[HSE06] C5N5Pb2Re [Imm2, orthorhombic]: calculated VBM–CBM gap = 1.59 eV
[PBE] tetragonal PbTiO3 [P4mm], +3% uniaxial strain along [110]: calculated minimum vertical band gap = 2.748 eV
[r2SCAN] Na2Zn(SeO4)2·2H2O [P-1, triclinic]: magnetic moment = 0.00 Bohr magnetons per atom
[PBE] ordered Ge0.5Si0.5C [P-4m2, tetragonal]: effective mass of electrons = 0.31 m0
[HSE06] rhombohedral cesium lead trifluoride: calculated minimum vertical gap between the valence and conduction bands = 4.76 eV
[LDA] GeSi4Sn [I-4m2, tetragonal]: softest optical mode frequency at q = 0 (negative if unstable) = 82.04 cm^-1
[r2SCAN] DyInNi [P-62m, hexagonal]: formation energy per atom = -0.56 eV/atom
[the Bethe-Salpeter equation (on r²SCAN's bands)] rutile-type silicon dioxide: BSE binding energy of the lowest singlet exciton = 0.478 eV, exciton singlet–triplet splitting = 116.9 meV [measured: SiO2 (α-quartz, P3121): exciton binding energy 0.6 eV (single crystal, approximate, absorption edge minus first exciton peak)]
[r2SCAN] Cu2Se8Sn3Tl2 [C2/m, monoclinic]: formation energy per atom = -0.40 eV/atom
[PBEsol] Mo3Ti [Pm-3n, cubic]: calculated VBM–CBM gap = 0.00 eV
[r2SCAN] CoLu3Mn2Si3 [P4/nmm, tetragonal]: calculated density = 8.28 g/cm³, energy of cohesion = 4.90 eV/atom, electronic DOS g(EF) = 0.56 per eV per atom
[HSE06] alpha-Cl2Hg3S2 [I2_13, cubic]: calculated minimum vertical gap between the valence and conduction bands = 3.15 eV [measured: optical gap 3.2 eV]
[GW (G0W0 from r²SCAN)] AlCd2KO4 [I-42m, tetragonal], start: r²SCAN: calculated VBM–CBM gap = 3.27 eV
[r2SCAN] Ca2ScNbO6 [R3]: ion-clamped dielectric constant (r²SCAN) = 4.40
[B3LYP] AlAs2B [R3m, rhombohedral], pressure: 5 GPa: calculated minimum vertical band gap = 1.972 eV
[HSE06] lead borophosphate [P3_121, trigonal]: calculated minimum vertical gap between the valence and conduction bands = 6.11 eV, calculated band-gap energy (incl. SOC) = 5.41 eV, calculated density = 5.69 g/cm³, formation energy with respect to competing phases = -5 meV/atom